Calculated properties

According to r2SCAN+rVV10, Br₅In₄Tl in Immm has a thallium 6s occupation number per atom of 2.0, a normalized first moment of the occupied Tl 6s projected density of states about the VBM of -4.84 eV, a thallium 6p occupation number per atom of 0.8, an indium 5s occupation number per atom of 1.9, a normalized first moment of the occupied In 5s projected density of states about the VBM of -3.13 eV and an indium 5p occupation number per atom of 0.8. According to r2SCAN, BiCd(BF4)F6 in P21/c has a boron 2p occupation number per atom of 0.8, a normalized first moment of the occupied B 2p projected density of states about the VBM of -4.19 eV, a fluorine 2p occupation number per atom of 5.6 and a normalized first moment of the occupied F 2p projected density of states about the VBM of -1.48 eV.